Computed values

1. MnMgSi [P4/nmm, No. 129]: PBEsol (remark: without LO-TO splitting) top zone-centre optical mode 381 1/cm
2. HgCsF2 [P4/mmm, No. 123]: HSE06 calculated band gap 3.00 eV